When Nb1 Pd2 Ru1 (P4/mmm, No. 123) is calculated with r²SCAN, the Nb 4d projected DOS at the Fermi level (states/eV per Nb atom) is 0.43, the Ru 4d projected DOS at the Fermi level (states/eV per Ru atom) is 1.40 and the Pd 4d projected DOS at the Fermi level (states/eV per Pd atom) is 0.64.
When Ba4 O12 Pa3 V1 (Im-3m, No. 229) is calculated with r²SCAN, the Ba 5d projected DOS at the Fermi level (states/eV per Ba atom) is 0.11, the Pa 6d projected DOS at the Fermi level (states/eV per Pa atom) is 0.002, the Pa 5f projected DOS at the Fermi level (states/eV per Pa atom) is 4.10, the V 3d projected DOS at the Fermi level (states/eV per V atom) is 0.038 and the O 2p projected DOS at the Fermi level (states/eV per O atom) is 0.004.
We ran r²SCAN on Fe2 Ge1 Ti1 (P4/mmm, No. 123) and found that its Fe 3d projected DOS at the Fermi level (states/eV per Fe atom) is 0.43, its Ti 3d projected DOS at the Fermi level (states/eV per Ti atom) is 0.63, its Ge 4s projected DOS at the Fermi level (states/eV per Ge atom) is 0.013 and its Ge 4p projected DOS at the Fermi level (states/eV per Ge atom) is 0.20.
When Mg4 Rh4 Y3 (Immm, No. 71) is calculated with r²SCAN, the Y 4d projected DOS at the Fermi level (states/eV per Y atom) is 0.48 and the Rh 4d projected DOS at the Fermi level (states/eV per Rh atom) is 0.25.
When Hf3 Ru2 Zn1 (P4/mmm, No. 123) is calculated with r²SCAN, the Hf 5d projected DOS at the Fermi level (states/eV per Hf atom) is 0.15, the Ru 4d projected DOS at the Fermi level (states/eV per Ru atom) is 0.085 and the Zn 3d projected DOS at the Fermi level (states/eV per Zn atom) is 0.004.
When Ba3 Pd2 Sb4 (C2/m, No. 12) is calculated with r2SCAN+rVV10, the Ba 5d projected DOS at the Fermi level (states/eV per Ba atom) is 0.30, the Pd 4d projected DOS at the Fermi level (states/eV per Pd atom) is 0.30, the Sb 5s projected DOS at the Fermi level (states/eV per Sb atom) is 0.019 and the Sb 5p projected DOS at the Fermi level (states/eV per Sb atom) is 0.44.
When Ag2GaGeS4 (I-4) is calculated with r²SCAN, the Ag 4d projected DOS at the Fermi level (states/eV per Ag atom) is 0.048, the Ga 4s projected DOS at the Fermi level (states/eV per Ga atom) is 0.020, the Ga 4p projected DOS at the Fermi level (states/eV per Ga atom) is 0.067, the Ge 4s projected DOS at the Fermi level (states/eV per Ge atom) is 0.53, the Ge 4p projected DOS at the Fermi level (states/eV per Ge atom) is 0.006 and the S 3p projected DOS at the Fermi level (states/eV per S atom) is 0.30.
We ran r²SCAN on B1 Cr1 W1 (Pmma, No. 51) and found that its W 5d projected DOS at the Fermi level (states/eV per W atom) is 0.27, its Cr 3d projected DOS at the Fermi level (states/eV per Cr atom) is 0.81 and its B 2p projected DOS at the Fermi level (states/eV per B atom) is 0.061.
We ran r2SCAN+rVV10 on K3Ce3MgS8 (R-3m) and found that its Ce 5d projected DOS at the Fermi level (states/eV per Ce atom) is 0.009, its Ce 4f projected DOS at the Fermi level (states/eV per Ce atom) is 4.50 and its S 3p projected DOS at the Fermi level (states/eV per S atom) is 0.005.
We ran r²SCAN on Ga1 Mo1 Nb1 Ti1 (P4mm, No. 99) and found that its Ti 3d projected DOS at the Fermi level (states/eV per Ti atom) is 0.44, its Nb 4d projected DOS at the Fermi level (states/eV per Nb atom) is 0.55, its Mo 4d projected DOS at the Fermi level (states/eV per Mo atom) is 0.18, its Ga 4s projected DOS at the Fermi level (states/eV per Ga atom) is 0.007 and its Ga 4p projected DOS at the Fermi level (states/eV per Ga atom) is 0.15.
When C2 P1 Sn1 Ti4 (P-6m2, No. 187) is calculated with r²SCAN, the Ti 3d projected DOS at the Fermi level (states/eV per Ti atom) is 0.49, the Sn 5s projected DOS at the Fermi level (states/eV per Sn atom) is 0.009, the Sn 5p projected DOS at the Fermi level (states/eV per Sn atom) is 0.071, the C 2p projected DOS at the Fermi level (states/eV per C atom) is 0.025 and the P 3p projected DOS at the Fermi level (states/eV per P atom) is 0.15.
When TaNbW2 (F-43m) is calculated with r²SCAN, the Ta 5d projected DOS at the Fermi level (states/eV per Ta atom) is 0.75, the Nb 4d projected DOS at the Fermi level (states/eV per Nb atom) is 0.79 and the W 5d projected DOS at the Fermi level (states/eV per W atom) is 0.47.
When Tl2Cu2MnTe4 (C2/m) is calculated with r2SCAN+rVV10, the Tl 6s projected DOS at the Fermi level (states/eV per Tl atom) is 0.078, the Tl 6p projected DOS at the Fermi level (states/eV per Tl atom) is 0.11, the Cu 3d projected DOS at the Fermi level (states/eV per Cu atom) is 0.25, the Mn 3d projected DOS at the Fermi level (states/eV per Mn atom) is 0.29, the Te 5s projected DOS at the Fermi level (states/eV per Te atom) is 0.013 and the Te 5p projected DOS at the Fermi level (states/eV per Te atom) is 0.63.